Crystal & Space group & Case & Functional & Result \\
\hline
bismuth disulfide (BiS$_2$) & P2$_1$ & - & r²SCAN+rVV10 & m*$_e$ (∥ layers) 0.43 m₀; density of states effective mass for electrons 0.48 m₀; conduction band effective density of states N$_c$ at 300 K 8.3e+18 per cm³; energy distance from the lowest conduction band to the next 1.02 eV; effective hole mass 0.79 m₀; in-plane hole effective mass 0.69 m₀ \\
SrCl$_2$·2H$_2$O & C2/c & conduction-band electrons & r²SCAN + SOC & peak relaxation-time-normalized power factor at 300 K 2.6 ×10¹⁰ W/(m K² s); peak relaxation-time-normalized power factor at 600 K 7.3 ×10¹⁰ W/(m K² s); peak relaxation-time-normalized power factor at 900 K 13 ×10¹⁰ W/(m K² s) \\
wurtzite-derived Zn$_2$PN$_3$ & - & +1% uniaxial deformation along [100] & GGA-PBEsol & volume 10.4 Å³ per atom \\
C9H15NOS & P-1 & - & r²SCAN + SOC & spin splitting ΔE$_{VB}$ 0.00 meV; coefficient α of the SOC-induced valence-band spin splitting 0.00 eV Å; spin-orbit-induced spin splitting in the conduction band 0.00 meV; SOC-induced spin-splitting parameter α (conduction band) 0.00 eV Å \\